Computed values

With r2SCAN meta-GGA, we obtain for Ca5Ga3 (space group I4/mcm) a magnetic moment of 0.0 μB/atom.
Calculations on Ir3Fe3Cu2 (space group Cmmm) with OFR2 yield a magnetic moment of 1.2 μB/atom.
With r²SCAN+rVV10, we obtain for Sr12Pb4Po3Te13 (space group R-3m) a magnetic moment of 0.0 μB/atom.
With r²SCAN+U, we obtain for NaLi2CrCl6 (space group C2/c) a magnetic moment of 0.0 μB/atom.
Calculations on ScCuF6 (space group R-3m) with r²SCAN0 yield a magnetic moment of 0.2 μB/atom.
With r2SCAN meta-GGA, we obtain for BiNiSe (space group P213) a magnetic moment of 0.0 μB/atom.
With r²SCAN+rVV10, we obtain for SrAlGe (space group P-6m2) a magnetic moment of 0.0 μB/atom.
Measurements on FeSi (phase not stated) find a saturation moment per atom of 0.1 μB (5 K, disordered alloy, per Fe atom, magnetisation measurements). With AM05, we obtain for ε-iron monosilicide (space group P213) a magnetic moment of 0.0 μB/atom.
Calculations on C16Co2F24Se8 (space group P-1) (on the lattice of C16Co2F24S8) with PBEsol+SOC yield a magnetic moment of 0.0 μB/atom.
With r2SCAN meta-GGA, we obtain for BaPdAsO6 (space group P312) a magnetic moment of 0.1 μB/atom.
With r2SCAN meta-GGA, we obtain for YbLuRh4 (space group F-43m) a magnetic moment of 0.0 μB/atom.
With r²SCAN+rVV10, we obtain for Ga3OCl5 (space group P21/c) a magnetic moment of 0.0 μB/atom.
With r2SCAN meta-GGA, we obtain for CoNiSi (space group C2/m) a magnetic moment of 0.0 μB/atom.
Calculations on beta-protactinium hydride with r2SCAN meta-GGA yield a magnetic moment of 0.4 μB/atom.
With r²SCAN+rVV10, we obtain for Rb2TlCu2Cl6 (space group P-1) a magnetic moment of 0.1 μB/atom.
Calculations on FePd6Pt5 (space group Immm) with r2SCAN meta-GGA yield a magnetic moment of 0.6 μB/atom.